- GaAgTe2O8 in C2/m: r²SCAN unit cell volume 341.9 Å³, number of formula units Z 2
- SrCo2OsO6 in P-31c: r²SCAN+U unit cell volume 271.6 Å³, number of formula units Z 2
- CaC2N2Se2 in C2/c: PET-OMat-S (machine-learned potential) conventional cell volume (Z = 4) 549.7 Å³
- aluminium arsenide: PBEsol+D3(BJ) unit cell volume (Z = 4) 178.9 Å³, volume per atom 22.36 Å³
- AlGaAsSb in P3m1: MACE-MPA-0 (machine-learned potential) volume of the unit cell (16 atoms) 423.9 Å³
- intermetallic AuAg3 in P63/mmc: PET-OMAD-S (machine-learned potential) conventional cell volume (8 atoms) 133.5 Å³, volume per atom 16.69 Å³
- CrCo2 in Cmcm: r²SCAN cell volume 123.5 Å³, number of atoms in the cell 12, volume per atom 10.29 Å³
- Ca2Rh4IrB4 (calcium rhodium iridium boride) in Fmmm: r²SCAN unit cell volume 599.3 Å³, number of formula units Z 4, volume per atom 13.62 Å³
- AlB2N2As in Cm: rVV10 unit cell volume 174.0 Å³, number of atoms in the cell 12
- Zn3BeSe3Te in P3m1: GGA-PBEsol cell volume V (8 atoms) 178.8 Å³
- ScGaN2 (scandium gallium nitride) in P-4m2: PET-MAD-S 1.6 (machine-learned potential) unit cell volume 51.60 Å³, number of formula units Z 1
- La4In2O (lanthanum indium oxide) in I4/mmm: HSE unit-cell volume 423.4 Å³, number of atoms in the cell 14
- ScTiSnN (scandium titanium tin nitride) in P63mc: r²SCAN conventional cell volume (Z = 2) 124.3 Å³, volume per atom 15.53 Å³
- Li4WO5 in P-1: r²SCAN+U unit cell volume (Z = 2) 177.2 Å³, volume per atom 8.860 Å³
- Cu2HgTiSe2Te2 in C2: MACE-MPA-0 (machine-learned potential) cell volume (16 atoms) 433.0 Å³, volume per atom 27.06 Å³
- intermetallic Zr5ZnAl4 in P4/mmm: r²SCAN unit cell volume 190.5 Å³, number of formula units Z 1, volume per atom 19.05 Å³
- Li2Sr2AlP3O12 in P21/c: r²SCAN volume of the conventional unit cell 938.4 Å³, number of formula units Z 4
- intermetallic LiGa2 in Fm-3m: PW91 unit cell volume 220.8 Å³, number of atoms in the cell 12
- BaFe2Ge2 (barium iron germanide) in I4/mmm: r²SCAN cell volume (10 atoms) 216.9 Å³, volume per atom 21.69 Å³
- rock salt rubidium iodide: GGA-PBEsol unit cell volume 389.0 Å³, number of atoms in the cell 8, volume per atom 48.63 Å³
- germanium disulphide in P-3m1: r²SCAN cell volume (Z = 1) 62.46 Å³
- Cs2PoBr2Cl4 in I4/mmm: r²SCAN+rVV10 cell volume V (18 atoms) 602.1 Å³
- intermetallic Cr3MoFe16Rh4 in P-43m: r²SCAN (remark: doubtful) volume of the unit cell (24 atoms) 312.2 Å³, volume per atom 13.01 Å³
- Sc2Ge2S5 in P-3m1: rev-vdW-DF2 cell volume V 185.8 Å³, number of atoms in the cell 9
- Pb2SeS in P4/mmm: TPSS cell volume 112.3 Å³, number of formula units Z 1
- AgAuS (silver gold sulfide) in Cmcm: GGA-PBEsol unit cell volume 240.4 Å³, number of formula units Z 4
- CsLiZrSe3 (cesium lithium zirconium selenide) in P21/m: r²SCAN+rVV10 unit cell volume 341.3 Å³, number of atoms in the cell 12
- Na2CuTiO4 (sodium copper titanium oxide) in P-1: r²SCANh unit cell volume 168.5 Å³, number of formula units Z 2, volume per atom 10.53 Å³
- intermetallic TiPt3Li2 in Cmmm: HSE volume of the unit cell (12 atoms) 164.7 Å³
- Zr3FeSe6 (zirconium iron selenide) in R-3: N12 (remark: doubtful) cell volume V (hexagonal axes) 595.0 Å³, number of atoms in the cell 30, volume per atom 19.83 Å³
- Sr2Th3Pa2O13 (strontium thorium protactinium oxide) in R-3m: r²SCAN unit cell volume (hexagonal axes) 882.0 Å³, number of formula units Z 3
- MgSnS2 (magnesium tin sulfide) in R-3m: r²SCAN+rVV10 unit-cell volume (hexagonal axes) 253.2 Å³, number of atoms in the cell 12